| crystal | symmetry | theory | calculated absolute deviation of the G0W0 bandgap with spin-orbit coupling from 1.7 eV [eV] |
|---|---|---|---|
| Cs2PoI6 | Fm-3m | derived from G₀W₀@r2SCAN (with r2SCAN's spin-orbit coupling added) | 0.53 |